Computed values

Task: estimate the HSE06+BSE result for Ag2PbSe2O8 [R-3m].
Answer: exciton binding energy (lowest direct state) 0.593 eV and refractive index at 589 nm including excitonic effects 2.091

Task: estimate the HSE06+BSE result for TiSi3O8 [Cmmm, orthorhombic].
Answer: exciton binding energy (lowest direct state) 0.743 eV and refractive index at 589 nm including excitonic effects 2.048

Q: What does G0W0+BSE give for VS2H [R3m, rhombohedral] (under uniaxial strain of +1% in the [1-100] direction)?
A: The exciton binding energy (lowest direct state) is 0.145 eV, the energy of the first bright exciton is 2.915 eV and the refractive index at 589 nm including excitonic effects is 3.983.

Q: What does HSE06+BSE give for strontium peroxide [Pna21, orthorhombic]?
A: The exciton binding energy (lowest direct state) is 2.518 eV, the energy of the first bright exciton is 5.005 eV and the refractive index at 589 nm including excitonic effects is 1.824.

Q: What does HSE06+BSE give for V2InAlO8 [C2/m, monoclinic]?
A: The exciton binding energy (lowest direct state) is 1.278 eV, the energy of the first bright exciton is 3.699 eV and the refractive index at 589 nm including excitonic effects is 2.126.

Q: What does HSE06+BSE give for H3F2 [P1, triclinic] (at 4.5 GPa)?
A: The exciton binding energy (lowest direct state) is 2.316 eV, the energy of the first bright exciton is 8.583 eV and the refractive index at 589 nm including excitonic effects is 1.419.

Q: What does HSE06+BSE give for Ta2PbO2F8 [P-1, triclinic]?
A: The exciton binding energy (lowest direct state) is 2.588 eV, the energy of the first bright exciton is 4.684 eV and the refractive index at 589 nm including excitonic effects is 1.793.

Q: What does G0W0+BSE give for AlNaGeO4 [I-4, tetragonal]?
A: The exciton binding energy (lowest direct state) is 1.297 eV, the energy of the first bright exciton is 6.565 eV and the refractive index at 589 nm including excitonic effects is 1.581.